Computed values

| compound | symmetry | system | functional | remark | result |
|---|---|---|---|---|---|
| AuInS | P2_1/c | S antisite on the In site | r2SCAN with HSE06 band edges | - | donor level (+/0) above Ev 0.70 eV; donor level (+/0) below Ec 0.69 eV; acceptor level (0/-) above Ev 0.76 eV; acceptor level (0/-) below Ec 0.62 eV |
| Ba2ZnN2 | I4/mmm | O dopant on a N site | r2SCAN with HSE06 band edges | further charges may be stable | donor level (+/0) above Ev 1.26 eV; donor level (+/0) below Ec 0.01 eV |